[DFT (PBEsol)] titanium oxybromide (Pmmn, No. 59): unit cell volume (6 atoms) = 109.0 Å³, volume per atom = 18.17 Å³
[DFT (PBEsol)] BaZrO3 (Imma): unit cell volume (20 atoms) = 294.4 Å³
[DFT (PBEsol)] Cu₅Ge (copper germanide) (R32, No. 155): unit cell volume (hexagonal axes) = 213.7 Å³, number of atoms in the cell = 18
[DFT (LDA)] Chevrel-phase NaMo₆Se₈: unit cell volume (hexagonal axes, 45 atoms) = 882.4 Å³, volume per atom = 19.61 Å³
[r2SCAN+U+rVV10] RbMgVI₆ (rubidium magnesium vanadium iodide) (C2, No. 5): unit cell volume (18 atoms) = 741.2 Å³
[DFT (r2SCAN)] Mo11NiSi24 (P1): unit cell volume = 478.1 Å³, number of atoms in the cell = 36
[DFT (PBE)] orthorhombic cesium lead bromide: unit cell volume = 806.3 Å³, number of atoms in the cell = 20
[DFT (r2SCAN)] CuMn4O8 (Cm): unit cell volume (Z = 2) = 266.0 Å³, volume per atom = 10.23 Å³
[DFT (r2SCAN)] Ni₃AlH (nickel aluminum hydride) (Pm3̄m, No. 221): unit cell volume = 45.75 Å³, number of formula units Z = 1
[PET-OMat-S (machine-learned potential)] intermetallic AuAg₉In₂ (Cmmm, No. 65): unit cell volume = 446.6 Å³, number of atoms in the cell = 24, volume per atom = 18.61 Å³
[MACE-MPA-0 (machine-learned potential)] AgAuCdSiS₄ (I4̄, No. 82): unit cell volume (Z = 2) = 362.6 Å³
[r2SCAN+D4] Ag₂InBS₄ (I4̄, No. 82): unit cell volume = 319.7 Å³, number of formula units Z = 2
[DFT (PBEsol)] Li2MgIn (Fm-3m): unit cell volume (Z = 4) = 292.0 Å³
[MACE-MPA-0+D3(BJ) (machine-learned potential)] CaMgOS (Cm) (remark: doubtful: the cells may differ in a second way, such as a distortion that only some of them made, so their differences needn't come from the stated change): unit cell volume = 586.1 Å³, number of atoms in the cell = 32, volume per atom = 18.32 Å³
[PET-OMat-S (machine-learned potential)] CaMg₂PAs (P3m1, No. 156): unit cell volume (Z = 1) = 113.8 Å³, volume per atom = 22.76 Å³
[DFT (PBE)] Nb₂AlC MAX phase: unit cell volume = 117.4 Å³, number of formula units Z = 2, volume per atom = 14.68 Å³